crystal  symmetry  system  theory  remark  result  lab value
monoclinic Ba6Cu2N  P21/c, No. 14  -  DFT-r2SCAN  -  EFG tensor eigenvalue V_zz for Cu 3.70 ×10²¹ V/m²; (V_xx − V_yy)/V_zz at the Cu site 0.34; magnitude of C_Q(Cu) 19.7 MHz; highest NQR transition frequency for Cu 10.0 MHz; EFG tensor eigenvalue V_zz for N -0.54 ×10²¹ V/m²; (V_xx − V_yy)/V_zz at the N site 0.68  -
orthorhombic NiZrSnSe3  Cmcm, No. 63  -  r2SCAN+rVV10  -  mean Ni Bader volume 12.7 Å³; mean Zr Bader volume 13.3 Å³; mean Sn Bader volume 24.8 Å³; mean Se Bader volume 27.2 Å³  -
tetragonal NbCuAl2  P4/mmm, No. 123  -  DFT-HSE06  -  electronic DOS in a window of about ±0.4 eV centered on the Fermi energy 0.209 states/eV per atom  -
cubic Tl2ZnVF6  Fm-3m, No. 225  -  r2SCAN+U  -  V spin moment magnitude (with SOC) 2.30 μ_B; total spin moment (SOC included) 3.00 μB per formula unit  -
rhombohedral Ni3PtCu3  R3m, No. 160  -  DFT-PBEsol  -  volume per atom 11.7 A^3/atom  -
tetragonal ordered Hf0.2Zr0.8Ru  P4/mmm, No. 123  -  DFT-r2SCAN  -  unscreened plasma energy of the conduction electrons 4.57 eV; smallest principal Drude plasma energy ħω_p 4.38 eV; lowest bulk plasmon energy 12.37 eV; solar energy absorption of an opaque layer 45 %; T_vis of a 10 nm film 22 %; width of the energy range where the principal components of Re ε differ in sign 0.00 eV  -
orthorhombic Nd2HfS5  Pnma, No. 62  300 K  DFT-r2SCAN  -  lattice component of thermal conductivity (κ_l) 3.0 W m⁻¹ K⁻¹; k_L (no isotope scattering) 3.0 W m⁻¹ K⁻¹; phonon thermal conductivity κ_ph in grains of size 100 nm 2.0 W m⁻¹ K⁻¹; lattice heat diffusivity 1.7 mm²/s; C_V per unit volume 1.78 MJ/(m³ K); heat-capacity-weighted anharmonic linewidth-to-frequency ratio in percent 1.9  -
tetragonal Cu2Mn3Te4  I-42m, No. 121  -  r2SCANh  -  calculated lowest direct bandgap 1.97 eV; calculated band gap including spin-orbit coupling 1.85 eV; crystallographic density D_x 5.57 g cm⁻³; decomposition energy ΔE_d (compound minus competing phases) 38 meV atom⁻¹  -
tetragonal HfRh6Sn  P4/mmm, No. 123  -  PET-OMat-S (machine-learned potential)  without LO-TO splitting  highest Γ-point phonon frequency 204 cm-1  -
trigonal Bi2Mg4O9  P-3c1, No. 165  native Bi interstitial (Bi_i), in equilibrium with the competing phases the host would decompose into  r2SCAN with HSE06 band edges  further charges may be stable  formation energy (charge +3, Fermi level at VBM) -2.33 eV; formation energy (charge +2, Fermi level at VBM) -0.56 eV; formation energy (charge +1, Fermi level at VBM) 1.82 eV; formation energy (charge 0, Fermi level at VBM) 4.63 eV  -
orthorhombic SmTmS3  Pnma, No. 62  -  DFT-r2SCAN  4f levels left out  ΔE_hull 9 meV atom⁻¹; crystallographic density D_x 6.34 g cm⁻³  -
monoclinic Ag2P3  C2/m, No. 12  -  DFT-r2SCAN  -  crystallographic density D_x 5.24 g cm⁻³; decomposition energy ΔE_d (compound minus competing phases) 14 meV atom⁻¹; cohesive energy per atom 3.21 eV atom⁻¹  Ag2P3 (phase not stated): density 4.63 g/cm³ (293 K)
monoclinic K3ErSc2Te6  C2/m, No. 12  -  r2SCAN+rVV10  4f levels left out  ΔE_hull 3 meV atom⁻¹; crystallographic density D_x 4.82 g cm⁻³; formation energy E_f calculated with spin–orbit coupling (SOC) -1.520 eV atom⁻¹  -
SrZnGaGe2  I-4m2  -  DFT-r2SCAN  -  bulk modulus 58 GPa  -
VPd6Cu2  C2/m  -  DFT-r2SCAN  -  total magnetic moment per atom 0.00 μ_B/atom  -
NbSi  Amm2  -  DFT (LDA)  -  electronic DOS in a window of about ±0.4 eV centered on the Fermi energy 0.489 states/eV per atom  -
hexagonal BaYZn2Ge2  P63/mmc, No. 194  -  DFT-r2SCAN  -  crystallographic density D_x 5.88 g cm⁻³; decomposition energy ΔE_d (compound minus competing phases) 28 meV atom⁻¹; cohesive energy per atom 3.47 eV atom⁻¹; density of states at the Fermi energy 0.37 per eV per atom  -
orthorhombic RaYCuSe3  Cmcm, No. 63  -  r2SCAN+rVV10  -  magnitude of C_Q(Cu) 5.10 MHz; highest NQR transition frequency for Cu 2.60 MHz  -
orthorhombic Y3As2Se  Immm, No. 71  -  DFT-r2SCAN  -  mean Y Bader volume 15.7 Å³; mean As Bader volume 33.6 Å³; mean Se Bader volume 32.1 Å³  -
orthorhombic HfRhAl  Pnma, No. 62  -  DFT-r2SCAN  -  ratio of absorption cross-section to particle volume for a small sphere suspended in water at wavelengths of 400 to 700 nm 13 μm²/μm³; ratio of absorption cross-section to particle volume for a small sphere suspended in water at wavelengths of 700 to 1350 nm 5.0 μm²/μm³  -
trigonal Ti2O(0001)/hexagonal AlN(10-10)  -  -  r2SCAN+rVV10  this method failed a lab check: work of separation  work of separation per unit area 3.03 J/m2  -
monoclinic Sc3Au2Ga4  C2/m, No. 12  (31-3) surface, terminated by Sc3Au2Ga4 over Sc3Au2Ga4  DFT-r2SCAN  -  surface energy σ 1.45 J/m2  -
Sb0.38Se0.57S0.05 glass  -  -  r2SCAN+rVV10  a learned potential made the glass; its conductivities tend to be high  glass-limit thermal conductivity at 300 K from Cahill's formula 0.28 W m⁻¹ K⁻¹; Cahill–Pohl κ_min in the high-temperature limit 0.28 W m⁻¹ K⁻¹; longitudinal acoustic (LA) sound velocity v_LA 2.37 km s⁻¹; S-wave velocity 1.25 km s⁻¹  -
trigonal Mn2Co3Ga  P-3m1, No. 164  -  DFT-r2SCAN  -  bulk modulus 177 GPa  -